When AgPd<sub>3</sub>S<sub>4</sub> (P4<sub>2</sub>/m) is calculated with r²SCAN, the elastic stiffness C16 is -13.1 GPa.